First-principles data

r²SCAN+D3(BJ) predicts that C₂H₃N (No. 14) has a shortest C nearest-neighbour distance of 1.090 Å and a distance from C to its farthest first-shell neighbor of 1.154 Å.